First-principles data

La3Y3ScSe8 [R-3m]
functional: r2SCAN+rVV10
absorption of a small sphere in water (400 to 700 nm): 14 μm²/μm³
absorption of a small sphere in water (700 to 1350 nm): 29 μm²/μm³

Sc$_{6}$Sn$_{2}$BiTe$_{3}$ [C2/m]
functional: r2SCAN+rVV10
absorption of a small sphere in water (400 to 700 nm): 15 μm²/μm³
absorption of a small sphere in water (700 to 1350 nm): 5.6 μm²/μm³

ZrAu$_{6}$In [C2/m]
functional: DFT-r2SCAN
absorption of a small sphere in water (400 to 700 nm): 13 μm²/μm³
absorption of a small sphere in water (700 to 1350 nm): 3.0 μm²/μm³

Sr$_{2}$AgGe$_{2}$Si [Fmmm]
functional: DFT-r2SCAN
absorption of a small sphere in water (400 to 700 nm): 11 μm²/μm³
absorption of a small sphere in water (700 to 1350 nm): 5.7 μm²/μm³

Ta$_{2}$NbRu [P4/mmm]
functional: DFT-r2SCAN
absorption of a small sphere in water (400 to 700 nm): 10 μm²/μm³
absorption of a small sphere in water (700 to 1350 nm): 3.7 μm²/μm³

Ba$_{2}$RhGa [R3m]
functional: r2SCAN+rVV10
absorption of a small sphere in water (400 to 700 nm): 27 μm²/μm³
absorption of a small sphere in water (700 to 1350 nm): 8.3 μm²/μm³

LaPdPt$_{2}$Si$_{2}$ [P-3m1]
functional: DFT-r2SCAN
absorption of a small sphere in water (400 to 700 nm): 23 μm²/μm³
absorption of a small sphere in water (700 to 1350 nm): 3.8 μm²/μm³

MgTa$_{3}$S$_{6}$ [P6$_{3}$22]
functional: DFT-r2SCAN
absorption of a small sphere in water (400 to 700 nm): 5.0 μm²/μm³
absorption of a small sphere in water (700 to 1350 nm): 0.89 μm²/μm³

CaYPd$_{2}$Al$_{4}$ [Amm2]
functional: DFT-r2SCAN
absorption of a small sphere in water (400 to 700 nm): 19 μm²/μm³
absorption of a small sphere in water (700 to 1350 nm): 6.7 μm²/μm³

Y4Pd3Sn [Pmm2]
functional: DFT-r2SCAN
absorption of a small sphere in water (400 to 700 nm): 22 μm²/μm³
absorption of a small sphere in water (700 to 1350 nm): 6.3 μm²/μm³

Ti$_{2}$Cd [I4/mmm]
functional: DFT-r2SCAN
absorption of a small sphere in water (400 to 700 nm): 14 μm²/μm³
absorption of a small sphere in water (700 to 1350 nm): 3.9 μm²/μm³

Ta$_{3}$Mo$_{2}$Ir [Cmmm]
functional: DFT-r2SCAN
absorption of a small sphere in water (400 to 700 nm): 9.9 μm²/μm³
absorption of a small sphere in water (700 to 1350 nm): 3.2 μm²/μm³

Ba$_{3}$Cu$_{6}$Ga$_{5}$ [Immm]
functional: DFT-r2SCAN
absorption of a small sphere in water (400 to 700 nm): 23 μm²/μm³
absorption of a small sphere in water (700 to 1350 nm): 5.3 μm²/μm³

Ti$_{4}$Rh$_{2}$N [Fd-3m]
functional: DFT-r2SCAN
absorption of a small sphere in water (400 to 700 nm): 9.5 μm²/μm³
absorption of a small sphere in water (700 to 1350 nm): 4.8 μm²/μm³

LiSr$_{2}$Si$_{3}$ [Fddd]
functional: DFT-r2SCAN
absorption of a small sphere in water (400 to 700 nm): 11 μm²/μm³
absorption of a small sphere in water (700 to 1350 nm): 5.1 μm²/μm³

TiSe2 [R-3m]
functional: r2SCAN+rVV10
absorption of a small sphere in water (400 to 700 nm): 16 μm²/μm³
absorption of a small sphere in water (700 to 1350 nm): 3.5 μm²/μm³

LaPdSn2 [P21/m]
functional: DFT-r2SCAN
absorption of a small sphere in water (400 to 700 nm): 16 μm²/μm³
absorption of a small sphere in water (700 to 1350 nm): 6.6 μm²/μm³

Ta4Nb3W2 [C2/m]
functional: DFT-r2SCAN
absorption of a small sphere in water (400 to 700 nm): 13 μm²/μm³
absorption of a small sphere in water (700 to 1350 nm): 5.4 μm²/μm³

monoclinic V$_{6}$C$_{5}$ [C2/m]
functional: DFT-r2SCAN
absorption of a small sphere in water (400 to 700 nm): 15 μm²/μm³
absorption of a small sphere in water (700 to 1350 nm): 4.4 μm²/μm³

CaCu$_{4}$Zn$_{8}$ [I4/mmm]
functional: DFT-r2SCAN
absorption of a small sphere in water (400 to 700 nm): 18 μm²/μm³
absorption of a small sphere in water (700 to 1350 nm): 2.2 μm²/μm³

Y$_{2}$Ru$_{3}$Ga [R-3m]
functional: DFT-r2SCAN
absorption of a small sphere in water (400 to 700 nm): 15 μm²/μm³
absorption of a small sphere in water (700 to 1350 nm): 3.9 μm²/μm³

Nb$_{2}$Ru [P-3m1]
functional: DFT-r2SCAN
absorption of a small sphere in water (400 to 700 nm): 8.3 μm²/μm³
absorption of a small sphere in water (700 to 1350 nm): 2.3 μm²/μm³

ZrCuAs2 [P4/nmm]
functional: DFT-r2SCAN
absorption of a small sphere in water (400 to 700 nm): 13 μm²/μm³
absorption of a small sphere in water (700 to 1350 nm): 4.1 μm²/μm³

Ba4Zn3Si5 [P-6m2]
functional: DFT-r2SCAN
absorption of a small sphere in water (400 to 700 nm): 17 μm²/μm³
absorption of a small sphere in water (700 to 1350 nm): 7.6 μm²/μm³